DFT results

Formula	Symmetry	System	experimental value	Method	Result
hexagonal Pd1 Tl1	P6_3/mmc	-	-	DFT (r2SCAN)	density 11.92 g/cm³; cohesive energy 3.30 eV/atom; states at Fermi level 0.33 per eV per atom
Be2GeO4	R-3	-	density = 3.868 g/cm³ (R-3)	DFT (r2SCAN)	density 3.89 g/cm³; energy above competing phases -14 meV/atom; cohesive energy 5.76 eV/atom
hexagonal Hf9 Re5	P6_3/mmc	-	-	DFT (r2SCAN)	density 15.44 g/cm³; cohesive energy 7.05 eV/atom; states at Fermi level 0.976 per eV per atom
α-LiFeO2-type lithium indate	-	-	-	optB86b-vdW	density 5.82 g/cm³; energy above competing phases -41 meV/atom
monoclinic Ca2 Rb5 Se12 Y5	Pm	-	-	r²SCAN+rVV10	density 4.44 g/cm³; energy above competing phases 28 meV/atom; cohesive energy 4.68 eV/atom; states at Fermi level 0.00 per eV per atom
tetragonal Ni2 O11 Sr4 Ti2	P4/mmm	-	-	DFT (r2SCAN)	density 5.45 g/cm³; energy above competing phases 36 meV/atom; cohesive energy 5.75 eV/atom; states at Fermi level 0.28 per eV per atom
rhombohedral Ga1 P1 Si2	R3m	-	-	DFT (r2SCAN)	density 3.22 g/cm³; energy above competing phases 28 meV/atom; cohesive energy 4.12 eV/atom
orthorhombic NaBr·H2O	Pmma	-	-	r²SCAN+rVV10	density 2.60 g/cm³; energy above competing phases 6 meV/atom; cohesive energy 3.38 eV/atom
siderite (iron(II) carbonate)	-	-	density = 3.9 g/cm³ (siderite)	DFT (PBE)	density 3.87 g/cm³; energy above competing phases 92 meV/atom; cohesive energy 5.60 eV/atom
Lu2(CN2)3	R-3c	-	-	DFT (r2SCAN)	density 4.67 g/cm³; energy above competing phases -158 meV/atom; cohesive energy 6.39 eV/atom
monoclinic Cs1 H1 O6 P2	C2	-	-	DFT (r2SCAN)	density 3.10 g/cm³; energy above competing phases -35 meV/atom; cohesive energy 4.87 eV/atom
hexagonal Ga1 Mg1 Yb1	P-62m	-	-	DFT (r2SCAN)	density 6.46 g/cm³; energy above competing phases -48 meV/atom; cohesive energy 2.65 eV/atom; states at Fermi level 1.09 per eV per atom
rhombohedral Ba1 Cl3 Li1	R-3c	-	-	r²SCAN+rVV10	density 3.60 g/cm³; energy above competing phases 29 meV/atom; cohesive energy 4.20 eV/atom
tetragonal Cl2 K1 Na1	I4_1/amd	-	Na0.5K0.5Cl (alloy, Fm-3m): density = 2.0368 g/cm³ (directly measured bulk density, includes Schottky defects)	r²SCAN+rVV10	density 2.10 g/cm³; energy above competing phases 33 meV/atom; cohesive energy 3.35 eV/atom
tetragonal B4 Fe1 Lu2 Mn3	P4_2/mcm	-	-	DFT (r2SCAN)	density 8.82 g/cm³; energy above competing phases 50 meV/atom; cohesive energy 5.19 eV/atom; states at Fermi level 0.38 per eV per atom
orthorhombic Cs2 Hf1 Te3	Imma	no spin	-	DFT (PBE)	density 5.31 g/cm³; cohesive energy 3.53 eV/atom; states at Fermi level 0.07 per eV per atom
hexagonal C2 Ta1 W1	P6_3/mmc	-	-	DFT (r2SCAN)	density 15.11 g/cm³; energy above competing phases 193 meV/atom; cohesive energy 8.03 eV/atom; states at Fermi level 0.44 per eV per atom
Sc6Ir2Al	Immm	-	-	DFT (r2SCAN)	density 6.02 g/cm³; energy above competing phases 54 meV/atom; cohesive energy 5.34 eV/atom; states at Fermi level 0.94 per eV per atom
monoclinic Mn1 Sb4	P2_1/c	-	-	r²SCAN+rVV10	density 6.33 g/cm³; energy above competing phases 90 meV/atom; cohesive energy 2.93 eV/atom; states at Fermi level 0.32 per eV per atom
hexagonal Cd3 Cs2 Na1	P6_3/mmc	no spin	-	DFT (r2SCAN)	density 4.41 g/cm³; states at Fermi level 0.699 per eV per atom
Ca2Lu5As5	I4/mmm	-	-	DFT (r2SCAN)	density 6.93 g/cm³; energy above competing phases 39 meV/atom; cohesive energy 4.73 eV/atom; states at Fermi level 0.23 per eV per atom
monoclinic Cu3 F12 K3 Mn1	C2/c	-	-	DFT (r2SCAN)	density 3.80 g/cm³; energy above competing phases 20 meV/atom; cohesive energy 3.95 eV/atom
TiNiCuIn	F-43m	-	-	DFT (r2SCAN)	density 8.23 g/cm³; cohesive energy 4.19 eV/atom; states at Fermi level 0.46 per eV per atom
cubic Eu1 In2 O4	Fd-3m	-	-	r²SCAN+rVV10	density 7.10 g/cm³; cohesive energy 4.99 eV/atom
cubic cesium hexaiodohafnate	Fm-3m	-	-	r²SCAN+rVV10	density 5.16 g/cm³; energy above competing phases -69 meV/atom; cohesive energy 3.34 eV/atom
tetragonal H5 Rb2 Rh1	P4_2nm	-	-	DFT (r2SCAN)	density 2.87 g/cm³; cohesive energy 2.57 eV/atom
cubic In1 Ru2 Ta1	Fm-3m	-	-	DFT (r2SCAN)	density 13.04 g/cm³; cohesive energy 6.17 eV/atom
monoclinic Cr2 Se6 V3	C2/m	-	-	DFT (r2SCAN)	density 5.72 g/cm³; energy above competing phases 27 meV/atom; cohesive energy 4.23 eV/atom
triclinic Cs1 Mo2 Rh1 Te6	P-1	-	-	r²SCAN+rVV10	density 5.94 g/cm³; energy above competing phases 45 meV/atom; cohesive energy 3.85 eV/atom; states at Fermi level 0.11 per eV per atom
orthorhombic Be2 Re3 Si4	Fddd	-	-	DFT (r2SCAN)	density 10.49 g/cm³; cohesive energy 5.80 eV/atom; states at Fermi level 0.60 per eV per atom
hexagonal Cs1 O3 Os1	P-6m2	-	-	DFT (r2SCAN)	density 6.69 g/cm³; energy above competing phases -25 meV/atom; cohesive energy 4.90 eV/atom
ScFe4P2	P42/mnm	-	-	DFT (PBE)	density 6.44 g/cm³; cohesive energy 5.11 eV/atom; states at Fermi level 0.80 per eV per atom